TiNbS (P4/nmm); vdW-DF3-opt2; volume of the conventional unit cell: 97.97 Å³; number of atoms in the cell: 6
AcPuO4(OH)2 (P-1); r²SCAN+U; volume of the conventional unit cell (10 atoms): 126.5 Å³
CuZn2AlSe4 (I-42m); DFT-HSE06; volume of the conventional unit cell (16 atoms): 360.6 Å³; volume per atom: 22.54 Å³
orthorhombic Y2W3O12; r²SCAN+U; volume of the conventional unit cell: 1436 Å³; number of formula units Z: 4